Simulation summary

tetragonal Ni<sub>2</sub>AuZn<sub>3</sub> [No. 123] by r2SCAN -> PDOS(E<sub>F</sub>) of nickel 3d orbitals per eV per atom of Ni 0.48, PDOS(E<sub>F</sub>) of gold 5d orbitals per eV per atom of Au 0.11, PDOS(E<sub>F</sub>) of zinc 3d orbitals per eV per atom of Zn 0.007
Y2MnNi3Ga4 [P-4m2] by r2SCAN -> PDOS(E<sub>F</sub>) of yttrium 4d orbitals per eV per atom of Y 0.75, PDOS(E<sub>F</sub>) of manganese 3d orbitals per eV per atom of Mn 0.53, PDOS(E<sub>F</sub>) of nickel 3d orbitals per eV per atom of Ni 0.56, PDOS(E<sub>F</sub>) of gallium 4s orbitals per eV per atom of Ga 0.033, PDOS(E<sub>F</sub>) of gallium 4p orbitals per eV per atom of Ga 0.49
cubic Tb<sub>4</sub>PdGa<sub>12</sub> [No. 229] by r2SCAN -> PDOS(E<sub>F</sub>) of terbium 5d orbitals per eV per atom of Tb 0.23, PDOS(E<sub>F</sub>) of palladium 4d orbitals per eV per atom of Pd 0.084, PDOS(E<sub>F</sub>) of gallium 4s orbitals per eV per atom of Ga 0.052, PDOS(E<sub>F</sub>) of gallium 4p orbitals per eV per atom of Ga 0.12
tetragonal Sc<sub>2</sub>PdGe<sub>2</sub> [No. 127] by r2SCAN -> PDOS(E<sub>F</sub>) of scandium 3d orbitals per eV per atom of Sc 0.85, PDOS(E<sub>F</sub>) of palladium 4d orbitals per eV per atom of Pd 0.37, PDOS(E<sub>F</sub>) of germanium 4s orbitals per eV per atom of Ge 0.043, PDOS(E<sub>F</sub>) of germanium 4p orbitals per eV per atom of Ge 0.25
monoclinic Ca<sub>4</sub>CuAu [No. 15] by r2SCAN -> PDOS(E<sub>F</sub>) of calcium 3d orbitals per eV per atom of Ca 0.59, PDOS(E<sub>F</sub>) of copper 3d orbitals per eV per atom of Cu 0.043, PDOS(E<sub>F</sub>) of gold 5d orbitals per eV per atom of Au 0.033
orthorhombic Pd<sub>3</sub>SbTe [No. 26] by r2SCAN -> PDOS(E<sub>F</sub>) of palladium 4d orbitals per eV per atom of Pd 0.40, PDOS(E<sub>F</sub>) of antimony 5s orbitals per eV per atom of Sb 0.064, PDOS(E<sub>F</sub>) of antimony 5p orbitals per eV per atom of Sb 0.60, PDOS(E<sub>F</sub>) of tellurium 5s orbitals per eV per atom of Te 0.039, PDOS(E<sub>F</sub>) of tellurium 5p orbitals per eV per atom of Te 0.73
cubic MnPt<sub>6</sub>In [No. 225] by r2SCAN -> PDOS(E<sub>F</sub>) of manganese 3d orbitals per eV per atom of Mn 0.30, PDOS(E<sub>F</sub>) of platinum 5d orbitals per eV per atom of Pt 0.98, PDOS(E<sub>F</sub>) of indium 5s orbitals per eV per atom of In 0.23, PDOS(E<sub>F</sub>) of indium 5p orbitals per eV per atom of In 0.096
tetragonal Pd<sub>4</sub>Pt<sub>4</sub>Ga [No. 139] by r2SCAN -> PDOS(E<sub>F</sub>) of palladium 4d orbitals per eV per atom of Pd 0.97, PDOS(E<sub>F</sub>) of platinum 5d orbitals per eV per atom of Pt 1.13, PDOS(E<sub>F</sub>) of gallium 4s orbitals per eV per atom of Ga 0.12, PDOS(E<sub>F</sub>) of gallium 4p orbitals per eV per atom of Ga 0.16
hexagonal RhZn<sub>5</sub> [No. 189] by r2SCAN -> PDOS(E<sub>F</sub>) of rhodium 4d orbitals per eV per atom of Rh 0.56, PDOS(E<sub>F</sub>) of zinc 3d orbitals per eV per atom of Zn 0.010
tetragonal LaYRh<sub>2</sub> [No. 123] by r2SCAN -> PDOS(E<sub>F</sub>) of lanthanum 5d orbitals per eV per atom of La 0.41, PDOS(E<sub>F</sub>) of lanthanum 4f orbitals per eV per atom of La 0.041, PDOS(E<sub>F</sub>) of yttrium 4d orbitals per eV per atom of Y 0.25, PDOS(E<sub>F</sub>) of rhodium 4d orbitals per eV per atom of Rh 0.55
tetragonal Nb<sub>2</sub>IrPd [No. 123] by r2SCAN -> PDOS(E<sub>F</sub>) of niobium 4d orbitals per eV per atom of Nb 1.01, PDOS(E<sub>F</sub>) of iridium 5d orbitals per eV per atom of Ir 0.39, PDOS(E<sub>F</sub>) of palladium 4d orbitals per eV per atom of Pd 0.26
NiPtGe2 [Pmn21] by r2SCAN -> PDOS(E<sub>F</sub>) of nickel 3d orbitals per eV per atom of Ni 0.41, PDOS(E<sub>F</sub>) of platinum 5d orbitals per eV per atom of Pt 0.19, PDOS(E<sub>F</sub>) of germanium 4s orbitals per eV per atom of Ge 0.072, PDOS(E<sub>F</sub>) of germanium 4p orbitals per eV per atom of Ge 0.19
tetragonal Pt<sub>5</sub>InSb [No. 123] by r2SCAN -> PDOS(E<sub>F</sub>) of platinum 5d orbitals per eV per atom of Pt 0.17, PDOS(E<sub>F</sub>) of indium 5s orbitals per eV per atom of In 0.044, PDOS(E<sub>F</sub>) of indium 5p orbitals per eV per atom of In 0.14, PDOS(E<sub>F</sub>) of antimony 5s orbitals per eV per atom of Sb 0.011, PDOS(E<sub>F</sub>) of antimony 5p orbitals per eV per atom of Sb 0.13
tetragonal BaBi<sub>2</sub>Sb [No. 123] by r²SCAN+rVV10 -> PDOS(E<sub>F</sub>) of barium 5d orbitals per eV per atom of Ba 0.25, PDOS(E<sub>F</sub>) of bismuth 6s orbitals per eV per atom of Bi 0.032, PDOS(E<sub>F</sub>) of bismuth 6p orbitals per eV per atom of Bi 0.53, PDOS(E<sub>F</sub>) of antimony 5s orbitals per eV per atom of Sb 0.045, PDOS(E<sub>F</sub>) of antimony 5p orbitals per eV per atom of Sb 0.52
Ca2LaIr [Cmcm] by r²SCAN+rVV10 -> PDOS(E<sub>F</sub>) of calcium 3d orbitals per eV per atom of Ca 0.28, PDOS(E<sub>F</sub>) of lanthanum 5d orbitals per eV per atom of La 0.70, PDOS(E<sub>F</sub>) of lanthanum 4f orbitals per eV per atom of La 0.033, PDOS(E<sub>F</sub>) of iridium 5d orbitals per eV per atom of Ir 0.13
Ca3MgGa [Cmcm] by r2SCAN -> PDOS(E<sub>F</sub>) of calcium 3d orbitals per eV per atom of Ca 0.54, PDOS(E<sub>F</sub>) of gallium 4s orbitals per eV per atom of Ga 0.015, PDOS(E<sub>F</sub>) of gallium 4p orbitals per eV per atom of Ga 0.72
YNiPdSi2 [I-4m2] by r2SCAN -> PDOS(E<sub>F</sub>) of yttrium 4d orbitals per eV per atom of Y 0.66, PDOS(E<sub>F</sub>) of nickel 3d orbitals per eV per atom of Ni 0.82, PDOS(E<sub>F</sub>) of palladium 4d orbitals per eV per atom of Pd 0.33, PDOS(E<sub>F</sub>) of silicon 3p orbitals per eV per atom of Si 0.34
Sc6AgTe2 [P-62m] by r2SCAN -> PDOS(E<sub>F</sub>) of scandium 3d orbitals per eV per atom of Sc 1.18, PDOS(E<sub>F</sub>) of silver 4d orbitals per eV per atom of Ag 0.060, PDOS(E<sub>F</sub>) of tellurium 5s orbitals per eV per atom of Te 0.003, PDOS(E<sub>F</sub>) of tellurium 5p orbitals per eV per atom of Te 0.043
orthorhombic BaCa<sub>2</sub>Ag<sub>2</sub> [No. 36] by r2SCAN -> PDOS(E<sub>F</sub>) of barium 5d orbitals per eV per atom of Ba 1.02, PDOS(E<sub>F</sub>) of calcium 3d orbitals per eV per atom of Ca 0.59, PDOS(E<sub>F</sub>) of silver 4d orbitals per eV per atom of Ag 0.027
orthorhombic Zn<sub>2</sub>GaAl<sub>5</sub> [No. 63] by r2SCAN -> PDOS(E<sub>F</sub>) of zinc 3d orbitals per eV per atom of Zn 0.012, PDOS(E<sub>F</sub>) of gallium 4s orbitals per eV per atom of Ga 0.080, PDOS(E<sub>F</sub>) of gallium 4p orbitals per eV per atom of Ga 0.30, PDOS(E<sub>F</sub>) of aluminum 3p orbitals per eV per atom of Al 0.25
Sr3Au4Zn2 [C2/m] by r2SCAN -> PDOS(E<sub>F</sub>) of strontium 4d orbitals per eV per atom of Sr 0.53, PDOS(E<sub>F</sub>) of gold 5d orbitals per eV per atom of Au 0.046, PDOS(E<sub>F</sub>) of zinc 3d orbitals per eV per atom of Zn 0.005
Sc2ZrRh5Si2 [P4/mbm] by r2SCAN -> PDOS(E<sub>F</sub>) of scandium 3d orbitals per eV per atom of Sc 0.36, PDOS(E<sub>F</sub>) of zirconium 4d orbitals per eV per atom of Zr 0.27, PDOS(E<sub>F</sub>) of rhodium 4d orbitals per eV per atom of Rh 0.24, PDOS(E<sub>F</sub>) of silicon 3p orbitals per eV per atom of Si 0.19
CoRu2Ga3 [P4/mmm] by r2SCAN -> PDOS(E<sub>F</sub>) of cobalt 3d orbitals per eV per atom of Co 0.64, PDOS(E<sub>F</sub>) of ruthenium 4d orbitals per eV per atom of Ru 1.29, PDOS(E<sub>F</sub>) of gallium 4s orbitals per eV per atom of Ga 0.008, PDOS(E<sub>F</sub>) of gallium 4p orbitals per eV per atom of Ga 0.11
tetragonal Ti<sub>4</sub>VH<sub>10</sub> [No. 87] by r2SCAN -> PDOS(E<sub>F</sub>) of titanium 3d orbitals per eV per atom of Ti 1.14, PDOS(E<sub>F</sub>) of vanadium 3d orbitals per eV per atom of V 1.56, PDOS(E<sub>F</sub>) of hydrogen 1s orbitals per eV per atom of H 0.003